Calculated properties

According to GGA-PBEsol, LaIrGe (P-6m2) has a conventional cell volume (Z = 1) of 64.85 Å³.
According to r²SCAN, PdCu2Zn5 (I4/mmm) has a conventional cell volume of 210.7 Å³, a number of atoms in the cell of 16 and a volume per atom of 13.17 Å³.
According to GGA-PBEsol, Ba2Mg2Sb2O (P63/mmc) has a unit-cell volume of 388.9 Å³ and a number of formula units Z of 2.
At the GGA-PBEsol level, ZnIn2SnN4 (I-4) shows a unit cell volume of 230.7 Å³, a number of atoms in the cell of 16 and a volume per atom of 14.42 Å³.
At the vdW-DF level, KSnH (P21/m) shows a conventional cell volume (Z = 2) of 178.7 Å³.
According to r2SCAN+rVV10, InB3N2P2 (Pmm2) has a cell volume V of 112.9 Å³ and a number of formula units Z of 1.
According to PW91, B2NSb (R3m) has a volume of the conventional unit cell (hexagonal axes, 12 atoms) of 150.1 Å³.
According to PET-OMat-S (machine-learned potential), Ti2CrRh (P4/mmm) has a unit cell volume of 57.38 Å³ and a number of formula units Z of 1.